Calculated properties

We ran r2SCAN+rVV10 on a (010)-oriented surface of Ba$_2$InSbSe$_5$ [Cmc2$_1$] (Se termination above Se) and found that its calculated E$_g$(surface) is 1.12 eV.

We ran r2SCAN meta-GGA on a (100)-oriented surface of MgP$_4$ (magnesium tetraphosphide) [P2$_1$/c] (half a layer of Mg termination above P) and found that its calculated E$_g$(surface) is 0.77 eV.

When the (001) surface of AgInTe2 [I-42d] (ending in half a plane of Te over AgIn) is calculated with r2SCAN+rVV10, the calculated E$_g$(surface) is 0.56 eV.

We ran r2SCAN meta-GGA on the (011) surface of CuCd2(PO4)2 [P-1] (ending in Cd over O) and found that its calculated E$_g$(surface) is 1.61 eV.

We ran r2SCAN meta-GGA on a (100)-oriented surface of tetragonal silver tantalate (O termination above AgTaO) and found that its calculated E$_g$(surface) is 2.09 eV.

We ran r2SCAN meta-GGA on the (100) surface of LiBeP [P4/nmm] (ending in half a plane of LiBeP over LiBeP) and found that its calculated E$_g$(surface) is 0.77 eV.

We ran r2SCAN meta-GGA on the (10-10) surface of K2GeF6 [P63mc] (ending in half a plane of K over F) and found that its calculated E$_g$(surface) is 7.33 eV.

When a (01-1)-oriented surface of C$_7$H$_7$LaN$_2$O$_8$ [P-1] (O termination above H (out of HN), CH, O (out of HO), half a layer of C, CO, H (out of HO), N (out of HN), N and C) is calculated with r2SCAN+rVV10, the calculated E$_g$(surface) is 2.21 eV.

When a (11-20)-oriented surface of BaAg$_2$MgV$_2$O$_8$ [P-3] (half a layer of O termination above half a layer of O and O) is calculated with r2SCAN meta-GGA, the calculated E$_g$(surface) is 2.93 eV.

When a (01-12)-oriented surface of alpha-quartz-type gallium orthoarsenate [P3$_1$21] (O termination above O) is calculated with r2SCAN meta-GGA, the calculated E$_g$(surface) is 3.72 eV.

We ran r2SCAN meta-GGA on a (112)-oriented surface of BaPdF$_4$ [I4/mcm] (F termination above 2 F) and found that its calculated E$_g$(surface) is 0.21 eV.

We ran r2SCAN+U on the (01-12) surface of MnSiF6 [R-3] (ending in F over 2 F) and found that its calculated E$_g$(surface) is 5.61 eV.

We ran r2SCAN meta-GGA on a (011)-oriented surface of Sc$_2$SeS$_2$ [Immm] (S termination above Sc) and found that its calculated E$_g$(surface) is 1.57 eV.

When a (10-10)-oriented surface of BiHfSbO$_6$ [P-31c] (Sb (out of HfSb) termination above half a layer of O, half a layer of O, Hf (out of HfSb) and Bi$_2$O$_4$) is calculated with r2SCAN meta-GGA, the calculated E$_g$(surface) is 1.48 eV.

When a (100)-oriented surface of Ca$_2$P$_2$S$_6$ [P2$_1$/c] (S termination above S and Ca) is calculated with r2SCAN meta-GGA, the calculated E$_g$(surface) is 3.52 eV.

When a (31-2)-oriented surface of ZnNi$_4$O$_5$ [C2/m] (ZnNi$_4$O$_5$ termination above ZnNi$_4$O$_5$) is calculated with r2SCAN+U, the calculated E$_g$(surface) is 2.55 eV.